Calculated properties

DFT-r2SCAN predicts that SrAg4P2 (R-3m, rhombohedral) has a plasma frequency of 1.17 eV, a rms Fermi velocity of 3.83 ×10⁵ m/s, a resistivity times mean free path of 146 ×10⁻¹⁶ Ω m², a lowest plasma frequency of 1.11 eV, a highest plasma frequency of 1.21 eV and a resistivity times mean free path along best axis of 131 ×10⁻¹⁶ Ω m².